First-principles data

## otavite (CdCO₃)
HSE06 results
calculated E_gap: 4.7 eV

## Ba₂Pd₂Bi (space group C2/c)
r2SCAN+rVV10 results
⟨ε2^inter⟩ (800–2500 nm): 18

## SrLa₈Ir₅ (space group C2/m)
r2SCAN results
remark: metallic, and in good metals electrons carry most of the heat
K/G: 2.62
vl: 2.81 km s⁻¹
transverse elastic wave velocity vt: 1.41 km s⁻¹
Debye sound velocity vD: 1.58 km s⁻¹
Debye temperature θD: 146 K
κL,min: 0.30 W/m·K

## FePaGe2O8 (space group I-4m2)
r2SCAN+U results
E_hull: 127 meV/atom
D_calc: 6.37 g/cm³
formation energy with SOC: -2.348 eV/atom

## La₃CuZn₃ (space group Imm2)
r2SCAN results
Bader partial charge averaged over La sites: 1.14 e
Bader partial charge averaged over Cu sites: -0.81 e
Bader partial charge averaged over Zn sites: -0.87 e

## PbTe (space group P6₃/mmc)
WC results
reflectance (589 nm): 62.87 %
index of refraction at 589 nm: 4.688
k at 589 nm: 4.260
index of refraction at 193 nm: 0.522
k at 193 nm: 1.743
measured: PbTe (Fm-3m): refractive index 5.66 (at 10000 nm, 300 K)

## BaMoO4 (space group Pna21)
r2SCAN+U results
high-frequency dielectric constant ε∞: 3.26
min ω_opt(Γ): 44 cm-1
wavenumber of the highest vibrational mode at the Brillouin zone center with TO–LO splitting: 925 cm-1

## BaAlF₆ (space group R3̄m)
r2SCAN results
abs(CQ) for Al: 1.38 MHz
highest Al NQR frequency: 0.415 MHz
Vzz at the F nucleus: -6.29 ×10²¹ V/m²
ηQ(F): 0.43

## V₄MnGa (space group P4/mmm)
r2SCAN results
4p orbital population per Ga atom (occupied states): 2.6
occupied Ga 4p band center relative to the Fermi level: -3.06 eV

## DyIr₂Si₂ (space group P4/nmm), 193Ir Mössbauer spectrum
r2SCAN results
mean isomer shift δ with respect to metallic iridium: 0.74 mm/s

## CoSbTe (space group Pmn2₁)
PBEsol+DMFT results
largest screened d-shell local moment in the paramagnetic phase: 0.105 μB
largest equal-time local magnetic moment of any d shell: 1.332 μB
effective mass enhancement: 1.250

## Fm-3m Na2Te(110) on Pnma LaYO3(100)
r2SCAN+rVV10 with HSE06 band edges results
VBO (Na₂Te relative to LaYO₃): 1.43 eV
CBO (Na₂Te relative to LaYO₃): -2.20 eV